First-principles data

- Mg3Nb2O8 (space group Cmce), N on O's site, site 8f at 0 0.0 0.24: r2SCAN with HSE06 band edges ZPL of the conduction-band-to-defect transition (initial charge state 0) 3.80 eV, relaxation energy E_rel (electron capture, initial charge 0) 1.11 eV, average phonon energy for electron capture in charge state 0 68 meV, lower limit on the Huang–Rhys factor for electron capture by a center of charge 0 16.2, classical barrier for electron capture by multiphonon emission at a center of charge 0 1.64 eV, Eem (radiative e⁻ capture, initial charge 0) 2.69 eV
- triclinic tungstic oxide, O_i defect: r2SCAN with HSE06 band edges ZPL for capture of a valence-band hole (initial charge state +1) 1.56 eV, reorganization energy for hole capture by the q = +1 defect 1.76 eV
- orthorhombic InGa2N3 (space group Cmc21, no. 36), V_In defect: r2SCAN with HSE06 band edges (remark: further charges may be stable) ZPL for capture of a valence-band hole (initial charge state -1) 1.25 eV, reorganization energy for hole capture by the q = -1 defect 0.28 eV, mean phonon energy Eph for capture of a hole by the -1 charge state 45 meV, lower limit on the Huang–Rhys factor for hole capture by a center of charge -1 6.3, classical energy barrier for hole capture by multiphonon emission at charge -1 0.82 eV, PL peak position for radiative hole capture by the -1 charge state 0.96 eV
- cubic scandium(III) oxide, Ta_i defect: r2SCAN with HSE06 band edges ZPL of the conduction-band-to-defect transition (initial charge state +5) 3.16 eV, relaxation energy E_rel (electron capture, initial charge +5) 0.96 eV, average phonon energy for electron capture in charge state +5 62 meV, lower limit on the Huang–Rhys factor for electron capture by a center of charge +5 15.5, classical barrier for electron capture by multiphonon emission at a center of charge +5 1.25 eV, Eem (radiative e⁻ capture, initial charge +5) 2.19 eV
- triclinic Ag3Cu3P2S8 (space group P1, no. 1), As_S defect, Wyckoff position 1a (0.86, 0.82, 0.28): r2SCAN with HSE06 band edges (remark: further charges may be stable) ZPL of the conduction-band-to-defect transition (initial charge state 0) 1.26 eV, relaxation energy E_rel (electron capture, initial charge 0) 0.13 eV, average phonon energy for electron capture in charge state 0 37 meV, lower limit on the Huang–Rhys factor for electron capture by a center of charge 0 3.6, classical barrier for electron capture by multiphonon emission at a center of charge 0 2.45 eV, Eem (radiative e⁻ capture, initial charge 0) 1.13 eV
- trigonal TmAcWO6 (space group P312, no. 149), Tm_W defect: r2SCAN with HSE06 band edges ZPL of the conduction-band-to-defect transition (initial charge state -2) 2.97 eV, relaxation energy E_rel (electron capture, initial charge -2) 1.15 eV, average phonon energy for electron capture in charge state -2 37 meV, lower limit on the Huang–Rhys factor for electron capture by a center of charge -2 31.4, classical barrier for electron capture by multiphonon emission at a center of charge -2 0.71 eV, Eem (radiative e⁻ capture, initial charge -2) 1.81 eV
- cubic CaF2 (calcium fluoride) (space group Fm-3m, no. 225), V_F defect: hybrid DFT (HSE06) ZPL for capture of a valence-band hole (initial charge state 0) 7.61 eV, reorganization energy for hole capture by the q = 0 defect 1.95 eV, mean phonon energy Eph for capture of a hole by the 0 charge state 38 meV, lower limit on the Huang–Rhys factor for hole capture by a center of charge 0 50.8, classical energy barrier for hole capture by multiphonon emission at charge 0 4.11 eV, PL peak position for radiative hole capture by the 0 charge state 5.66 eV
- monoclinic Ca2Ti3O8 (space group C2/m, no. 12), Ca_Ti defect, 4h site at (0, 0.27, 0.5): r2SCAN with HSE06 band edges (remark: further charges may be stable) ZPL of the conduction-band-to-defect transition (initial charge state -1) 3.25 eV, relaxation energy E_rel (electron capture, initial charge -1) 1.45 eV, average phonon energy for electron capture in charge state -1 59 meV, lower limit on the Huang–Rhys factor for electron capture by a center of charge -1 24.7, classical barrier for electron capture by multiphonon emission at a center of charge -1 0.56 eV, Eem (radiative e⁻ capture, initial charge -1) 1.80 eV
- hexagonal Rb2S2 (rubidium disulfide) (space group P-62m, no. 189), As_S defect, 4h site at (1/3, 2/3, 0.18): r2SCAN+rVV10 with HSE06 band edges ZPL for capture of a valence-band hole (initial charge state -1) 2.05 eV, reorganization energy for hole capture by the q = -1 defect 0.49 eV, mean phonon energy Eph for capture of a hole by the -1 charge state 28 meV, lower limit on the Huang–Rhys factor for hole capture by a center of charge -1 17.6, classical energy barrier for hole capture by multiphonon emission at charge -1 1.26 eV, PL peak position for radiative hole capture by the -1 charge state 1.57 eV
- La3GaO6 (space group Cmc21), La vacancy, site 8b at 0.19 0.39 0.04: r2SCAN with HSE06 band edges ZPL of the conduction-band-to-defect transition (initial charge state -1) 3.46 eV
- trigonal InSiSe3 (space group P-31m, no. 162), V_Se defect: r2SCAN+rVV10 with HSE06 band edges ZPL of the conduction-band-to-defect transition (initial charge state +1) 0.95 eV, relaxation energy E_rel (electron capture, initial charge +1) 0.54 eV, average phonon energy for electron capture in charge state +1 25 meV, lower limit on the Huang–Rhys factor for electron capture by a center of charge +1 21.6, classical barrier for electron capture by multiphonon emission at a center of charge +1 0.08 eV, Eem (radiative e⁻ capture, initial charge +1) 0.41 eV
- YBO2Se (space group Cmc21), B vacancy: r2SCAN with HSE06 band edges (remark: further charges may be stable) ZPL for capture of a valence-band hole (initial charge state -3) 1.85 eV, reorganization energy for hole capture by the q = -3 defect 0.94 eV, mean phonon energy Eph for capture of a hole by the -3 charge state 14 meV, lower limit on the Huang–Rhys factor for hole capture by a center of charge -3 64.9, classical energy barrier for hole capture by multiphonon emission at charge -3 0.22 eV, PL peak position for radiative hole capture by the -3 charge state 0.91 eV
- beta-Ca2SiO4 (space group P21/c), N on O's site, site 4e at 0.33 0.75 0.31: r2SCAN with HSE06 band edges ZPL of the conduction-band-to-defect transition (initial charge state 0) 4.12 eV, relaxation energy E_rel (electron capture, initial charge 0) 1.37 eV, average phonon energy for electron capture in charge state 0 68 meV, lower limit on the Huang–Rhys factor for electron capture by a center of charge 0 20.1, Eem (radiative e⁻ capture, initial charge 0) 2.76 eV
- WSeS (space group P-3m1), F on S's site: r2SCAN+rVV10 with HSE06 band edges ZPL of the conduction-band-to-defect transition (initial charge state +1) 0.76 eV, relaxation energy E_rel (electron capture, initial charge +1) 0.36 eV, average phonon energy for electron capture in charge state +1 16 meV, lower limit on the Huang–Rhys factor for electron capture by a center of charge +1 22.9, classical barrier for electron capture by multiphonon emission at a center of charge +1 0.11 eV, Eem (radiative e⁻ capture, initial charge +1) 0.40 eV
- NaNdTiO4 (space group P4/nmm), O vacancy, site 2c at 0.25 0.25 0.91: r2SCAN with HSE06 band edges (remark: The perfect crystal gains by a distortion that a defect or a carrier set off in another calculation, so it is probably unstable at 0 K, and these numbers are for the undistorted form) ZPL for capture of a valence-band hole (initial charge state +1) 3.55 eV, reorganization energy for hole capture by the q = +1 defect 1.43 eV, mean phonon energy Eph for capture of a hole by the +1 charge state 48 meV, lower limit on the Huang–Rhys factor for hole capture by a center of charge +1 29.7, classical energy barrier for hole capture by multiphonon emission at charge +1 0.78 eV, PL peak position for radiative hole capture by the +1 charge state 2.12 eV
- Ca4TiN4 (space group P-1), Ti vacancy: r2SCAN with HSE06 band edges ZPL of the conduction-band-to-defect transition (initial charge state +2) 1.44 eV, relaxation energy E_rel (electron capture, initial charge +2) 0.49 eV, average phonon energy for electron capture in charge state +2 43 meV, lower limit on the Huang–Rhys factor for electron capture by a center of charge +2 11.5, classical barrier for electron capture by multiphonon emission at a center of charge +2 0.45 eV, Eem (radiative e⁻ capture, initial charge +2) 0.95 eV
- β-strontium orthosilicate, Sr_i defect: r2SCAN with HSE06 band edges (remark: further charges may be stable) ZPL for capture of a valence-band hole (initial charge state +1) 5.23 eV, reorganization energy for hole capture by the q = +1 defect 1.35 eV, mean phonon energy Eph for capture of a hole by the +1 charge state 38 meV, classical energy barrier for hole capture by multiphonon emission at charge +1 2.78 eV, PL peak position for radiative hole capture by the +1 charge state 3.88 eV, emission linewidth at 300 K for hole capture by the +1 charge state 0.68 eV
- Mg3Se2S (space group Cc), S vacancy: r2SCAN+rVV10 with HSE06 band edges ZPL for capture of a valence-band hole (initial charge state 0) 1.95 eV, mean phonon energy Eph for capture of a hole by the 0 charge state 27 meV
- monoclinic MgGa4O7 (space group C2/c, no. 15), V_Ga defect, on the 8f position with (x, y, z) = (0.12, 0.44, 0.71): r2SCAN with HSE06 band edges ZPL for capture of a valence-band hole (initial charge state -2) 2.39 eV, classical energy barrier for hole capture by multiphonon emission at charge -2 0.03 eV
- monoclinic ordered Ga0.25Al0.75N (space group Pm, no. 6), Mg_Al defect, Wyckoff position 1a (0.5, 0, 0.33): r2SCAN with HSE06 band edges (remark: further charges may be stable) ZPL of the conduction-band-to-defect transition (initial charge state 0) 4.04 eV, relaxation energy E_rel (electron capture, initial charge 0) 0.61 eV, average phonon energy for electron capture in charge state 0 72 meV, lower limit on the Huang–Rhys factor for electron capture by a center of charge 0 8.5, classical barrier for electron capture by multiphonon emission at a center of charge 0 4.77 eV, Eem (radiative e⁻ capture, initial charge 0) 3.43 eV
- Pb4O(BO3)(PO4) (space group P21/c), Cl on O's site, site 4e at 0.21 0.72 0.16: r2SCAN with HSE06 band edges (remark: further charges may be stable) ZPL for capture of a valence-band hole (initial charge state -1) 2.40 eV, reorganization energy for hole capture by the q = -1 defect 0.72 eV, mean phonon energy Eph for capture of a hole by the -1 charge state 38 meV, classical energy barrier for hole capture by multiphonon emission at charge -1 0.99 eV, PL peak position for radiative hole capture by the -1 charge state 1.69 eV, emission linewidth at 300 K for hole capture by the -1 charge state 0.49 eV
- orthorhombic ZrO2 (zirconium oxide) (space group Pca21, no. 29), Na_Zr defect: r2SCAN with HSE06 band edges (remark: further charges may be stable) ZPL of the conduction-band-to-defect transition (initial charge state -1) 3.95 eV
- hexagonal MoO3 (molybdic oxide) (space group P63/m, no. 176), Nb_Mo defect: r2SCAN with HSE06 band edges ZPL of the conduction-band-to-defect transition (initial charge state 0) 2.63 eV, relaxation energy E_rel (electron capture, initial charge 0) 1.07 eV, average phonon energy for electron capture in charge state 0 67 meV, classical barrier for electron capture by multiphonon emission at a center of charge 0 0.57 eV, Eem (radiative e⁻ capture, initial charge 0) 1.56 eV
- zincblende Ge0.5Si0.5 (space group F-43m, no. 216), F_Ge defect: r2SCAN with HSE06 band edges ZPL for capture of a valence-band hole (initial charge state -1) 0.56 eV, emission linewidth at 300 K for hole capture by the -1 charge state 0.22 eV
- tetragonal HgBeTe2 (space group I-42d, no. 122), Be_i defect: r2SCAN+rVV10 with HSE06 band edges (remark: further charges may be stable) ZPL of the conduction-band-to-defect transition (initial charge state +2) 0.99 eV, relaxation energy E_rel (electron capture, initial charge +2) 0.60 eV
- tetragonal Zn3P2S8 (space group P-4n2, no. 118), N_S defect, Wyckoff 8i, at 0.02 0.75 0.86 in direct coordinates: r2SCAN with HSE06 band edges (remark: further charges may be stable) ZPL of the conduction-band-to-defect transition (initial charge state 0) 2.55 eV, relaxation energy E_rel (electron capture, initial charge 0) 0.80 eV, average phonon energy for electron capture in charge state 0 36 meV, lower limit on the Huang–Rhys factor for electron capture by a center of charge 0 22.0, classical barrier for electron capture by multiphonon emission at a center of charge 0 0.96 eV, Eem (radiative e⁻ capture, initial charge 0) 1.75 eV
- monoclinic Mg4SnSe6 (space group Cc, no. 9), V_Se defect, Wyckoff position 4a (0.12, 0.27, 0.29): r2SCAN+rVV10 with HSE06 band edges (remark: further charges may be stable) ZPL of the conduction-band-to-defect transition (initial charge state +2) 2.00 eV, relaxation energy E_rel (electron capture, initial charge +2) 1.34 eV, average phonon energy for electron capture in charge state +2 15 meV, lower limit on the Huang–Rhys factor for electron capture by a center of charge +2 92.3, classical barrier for electron capture by multiphonon emission at a center of charge +2 0.08 eV, Eem (radiative e⁻ capture, initial charge +2) 0.66 eV
- monoclinic LiTlHPO3 (space group C2, no. 5), N_O defect, Wyckoff site 4c, atomic coordinates 0.15, 0.56, 0.59: r2SCAN+rVV10 with HSE06 band edges (remark: further charges may be stable) ZPL of the conduction-band-to-defect transition (initial charge state 0) 3.26 eV, relaxation energy E_rel (electron capture, initial charge 0) 0.87 eV, average phonon energy for electron capture in charge state 0 72 meV, classical barrier for electron capture by multiphonon emission at a center of charge 0 1.63 eV, Eem (radiative e⁻ capture, initial charge 0) 2.39 eV, emission linewidth at 300 K for electron capture by the 0 charge state 0.63 eV
- 6H-zinc(II) sulfide, Fe_Zn defect, 2b site (1/3, 2/3, 0.83): r2SCAN with HSE06 band edges (remark: further charges may be stable) ZPL of the conduction-band-to-defect transition (initial charge state +1) 2.29 eV, relaxation energy E_rel (electron capture, initial charge +1) 0.26 eV, average phonon energy for electron capture in charge state +1 35 meV, lower limit on the Huang–Rhys factor for electron capture by a center of charge +1 7.2, classical barrier for electron capture by multiphonon emission at a center of charge +1 4.03 eV, Eem (radiative e⁻ capture, initial charge +1) 2.03 eV
- monoclinic ordered SiSe0.5S1.5 (space group Cm, no. 8), Ni_Si defect: r2SCAN+rVV10 with HSE06 band edges ZPL for capture of a valence-band hole (initial charge state -2) 2.69 eV, reorganization energy for hole capture by the q = -2 defect 0.27 eV, mean phonon energy Eph for capture of a hole by the -2 charge state 35 meV, lower limit on the Huang–Rhys factor for hole capture by a center of charge -2 7.5, classical energy barrier for hole capture by multiphonon emission at charge -2 5.51 eV, PL peak position for radiative hole capture by the -2 charge state 2.43 eV
- wolframite-type gallium tantalate, H_i defect: hybrid DFT (HSE06) (remark: further charges may be stable) ZPL for capture of a valence-band hole (initial charge state 0) 4.84 eV, reorganization energy for hole capture by the q = 0 defect 1.15 eV, mean phonon energy Eph for capture of a hole by the 0 charge state 70 meV, lower limit on the Huang–Rhys factor for hole capture by a center of charge 0 16.4, classical energy barrier for hole capture by multiphonon emission at charge 0 2.96 eV, PL peak position for radiative hole capture by the 0 charge state 3.69 eV
- lithiowodginite (LiTa3O8), Ta_Li defect: hybrid DFT (HSE06) ZPL for capture of a valence-band hole (initial charge state +3) 3.98 eV, reorganization energy for hole capture by the q = +3 defect 1.00 eV, mean phonon energy Eph for capture of a hole by the +3 charge state 84 meV, lower limit on the Huang–Rhys factor for hole capture by a center of charge +3 11.8, classical energy barrier for hole capture by multiphonon emission at charge +3 2.24 eV, PL peak position for radiative hole capture by the +3 charge state 2.99 eV